DFT results

beta-Ga2O3 (space group C2/m), Be on Ga's site next to interstitial Li
functional: HSE06
remark: shallow levels aren't counted
highest stable q: 1 e
lowest charge at which the defect is stable: 0 e